| Crystal | Space group | Method | Result |
|---|---|---|---|
| Ag₂Br₈Pb₃ | C2/m | r2SCAN shifted to the HSE06 gap with spin–orbit coupling | principal refractive index at 589 nm (axis close to the bc-plane normal) 2.28; b-axis refractive index at 589 nm 2.38; n at 589 nm along the indicatrix axis 3° from the crystallographic c axis 2.38 |
| Ca2CuO2F2 | I4/mmm | r2SCAN shifted to the HSE06 gap | ordinary refractive index at 589 nm 2.32; refractive index at 589 nm for light polarized along c 1.67 |
| C₁₀H₁₂INO₆S | P1 | r2SCAN+rVV10 shifted to the HSE06 gap | n (λ = 589 nm, E at 6° to a) 1.74; 589 nm refractive index along an indicatrix axis inclined at 30° to b 1.83; n at 589 nm along the indicatrix axis 43° from the crystallographic c axis 1.90 |